Calculated properties

Within DFT (r2SCAN), Ta₄Nb₄Pt (space group I4/mmm) is found to have a distance to the convex hull of 0.0 meV per atom, an E_coh of 7.26 eV atom⁻¹, a N(EF) of 0.72 per eV per atom, a γ_bare of 15.30 mJ/(mol K²), a density of 13.53 g cm⁻³ and a formation energy with SOC of -0.234 eV atom⁻¹.